DFT (PBEsol) gives Hf3Ru2Pd in P4/mmm a unit cell volume (6 atoms) of 101.7 Å³.